Calculated properties

r2SCAN gives CsAgCaTe2 (I-4m2) a lowest optical phonon frequency at Γ (imaginary shown as negative) of 40.75 cm^-1, an orientationally averaged electronic relative permittivity ε_r,∞ of 5.032, a directionally averaged long-wavelength refractive index of 2.243 and a birefringence (n_e − n_o) of -0.143.

HSE12s gives Hf3Pd (P4/mmm) a lowest optical phonon frequency at Γ (imaginary shown as negative) of 89.23 cm^-1.

vdW-DF gives AgAlO2 (I-42d) a lowest optical phonon frequency at Γ (imaginary shown as negative) of 61.45 cm^-1.

r2SCAN predicts that MgBeZnSe3 (P3m1) has a lowest optical phonon frequency at Γ (imaginary shown as negative) of 48.62 cm^-1.

MACE-MPA-0 (machine-learned potential) predicts that NaAg3TiS4 (P-43m) has a lowest optical phonon frequency at Γ (imaginary shown as negative) of 35.88 cm^-1.

PBEsol gives GeSiC (P3m1) (at 3 GPa) a lowest optical phonon frequency at Γ (imaginary shown as negative) of 73.95 cm^-1.

PBEsol gives V2MoO8 (Cmm2) (-2.25% uniaxial strain along [010], other dimensions held) a lowest optical phonon frequency at Γ (imaginary shown as negative) of -164.8 cm^-1.

rev-vdW-DF2 predicts that Li2SnSTe2 (P3m1) has a lowest optical phonon frequency at Γ (imaginary shown as negative) of 44.92 cm^-1.

HSE06 predicts that Hf4NbWAl6 (C2/m) has a lowest optical phonon frequency at Γ (imaginary shown as negative) of -68.23 cm^-1.

r2SCAN gives ZnS (Pmmn) a lowest optical phonon frequency at Γ (imaginary shown as negative) of 54.55 cm^-1, a κ_l,avg (300 K) of 7.844 W/(m·K) and an orientation-averaged phonon thermal conductivity at room temperature for isotopically pure material of 8.028 W/(m·K). Experiment gives ZnS (cubic, F-43m) a thermal conductivity of 0.27 W/(cm K) (300 K).

AM05 predicts that NaAgTe (F-43m) has a lowest optical phonon frequency at Γ (imaginary shown as negative) of 76.43 cm^-1.

r2SCAN gives Sc2SnP (R-3m) a lowest optical phonon frequency at Γ (imaginary shown as negative) of 105.3 cm^-1.